DFT results

## ordered Cs2Mg0.5Cd0.5Sn in C2/m
SOGGA results
shear modulus (VRH average): 5.61 GPa
E_VRH: 14.58 GPa
ν (Hill average): 0.300
vL (polycrystal): 2.143 km s⁻¹
aggregate shear-wave velocity VS: 1.145 km s⁻¹

## Ga2SeTe2 in Imm2
PET-OMAD-S+D3(BJ) (machine-learned potential) results
shear modulus (VRH average): 23.79 GPa
E_VRH: 58.50 GPa
ν (Hill average): 0.230
vL (polycrystal): 3.403 km s⁻¹
aggregate shear-wave velocity VS: 2.016 km s⁻¹
θD from elastic constants: 221.9 K

## Li5PS in P4/mmm
MACE-MPA-0 (machine-learned potential) results
shear modulus (VRH average): 31.25 GPa
E_VRH: 74.90 GPa
elastic constant C11: 90.25 GPa
elastic constant C12: 1.38 GPa
elastic constant C13: 30.53 GPa
elastic constant C33: 67.29 GPa

## Pd2ZrLaSb2 in P-3m1
DFT-PBEsol results
shear modulus (VRH average): 39.79 GPa
E_VRH: 105.8 GPa
elastic constant C11: 197.3 GPa
elastic constant C12: 86.24 GPa
elastic constant C13: 69.97 GPa
elastic constant C33: 120.2 GPa

## Cu2RhMg3 in P-3m1
PET-OMat-S (machine-learned potential) results
shear modulus (VRH average): 29.13 GPa
E_VRH: 78.37 GPa
elastic constant C11: 152.7 GPa
elastic constant C12: 62.27 GPa
elastic constant C13: 43.15 GPa
elastic constant C33: 157.2 GPa

## Cs2SnCl5Br in I4mm
PET-MAD-S 1.6 (machine-learned potential) results
shear modulus (VRH average): 6.18 GPa
E_VRH: 15.72 GPa
elastic constant C11: 20.79 GPa
elastic constant C12: 4.81 GPa
elastic constant C13: 9.10 GPa
elastic constant C33: 16.28 GPa

## La2ZnSiO6 in R-3
DFT-PBEsol results
shear modulus (VRH average): 56.51 GPa
E_VRH: 153.6 GPa
elastic constant C11: 260.2 GPa
elastic constant C12: 159.8 GPa
elastic constant C13: 117.6 GPa

## Mg3Zn2S2SeTe2 in Cm
PET-OMat-S (machine-learned potential) results
shear modulus (VRH average): 18.70 GPa
E_VRH: 49.28 GPa
max. Γ phonon freq. (computed cell): 341.1 1/cm
energy of mixing ΔE_mix (reference states: Zn5S2SeTe2 and Mg5S2SeTe2, both in space group Cm): 39.53 meV per atom
ν (Hill average): 0.318
vL (polycrystal): 4.303 km s⁻¹

## calcium metatantalate in P4/mmm
DFT-PBEsol results
shear modulus (VRH average): 95.96 GPa
E_VRH: 250.0 GPa
elastic constant C11: 445.9 GPa
elastic constant C12: 57.88 GPa
elastic constant C13: 107.1 GPa

## CdTiAlGa in Pmm2, 2 + 2 superlattice
DFT-r2SCAN results
remark: doubtful: differences from other cells or methods may come from unequal k-meshes, smearings or other settings
shear modulus (VRH average): 63.58 GPa
E_VRH: 158.7 GPa

## ZnCoSr2O2Se2 in P3m1
DFT-PBEsol results
remark: not the ground state
shear modulus (VRH average): 29.37 GPa
E_VRH: 76.00 GPa
elastic constant C11: 104.8 GPa
elastic constant C12: 47.68 GPa
elastic constant C13: 41.19 GPa
elastic constant C33: 86.44 GPa

## Al5GaP3As3 in P3m1
PET-OMAD-S (machine-learned potential) results
shear modulus (VRH average): 38.11 GPa
E_VRH: 97.48 GPa
elastic constant C11: 130.3 GPa
elastic constant C12: 54.29 GPa
elastic constant C13: 36.11 GPa
elastic constant C33: 148.2 GPa